crystal	space group	functional	conventional cell volume (hexagonal axes) [Å³]	number of formula units Z
CdAl4Sb4Te	R3m	r2SCAN meta-GGA	914.4	3